Calculated properties

cubic La2O3 (space group Ia-3) by r2SCAN => La-projected ⟨ω_ph⟩ 141 cm^-1, O-projected ⟨ω_ph⟩ 329 cm^-1
ordered Ga0.25Al0.75N (space group No. 6) by r2SCAN => κ_L along a at 300 K (BTE, r2SCAN) 123.19 W/m·K, κ_lat,b (300 K, BTE, r2SCAN) 174.74 W/m·K, κ_L along c at 300 K (r2SCAN-BTE) 130.70 W/m·K, Λ_50 at 300 K (phonon BTE, r2SCAN) 519.1 nm, isotropic average of the lattice thermal conductivity tensor at 300 K without isotopic disorder (phonon Boltzmann equation, r2SCAN meta-GGA) 148.45 W/m·K, τ_4ph⁻¹/τ_tot⁻¹ for heat-carrying modes (r2SCAN-BTE, T = 300 K) 2.0 %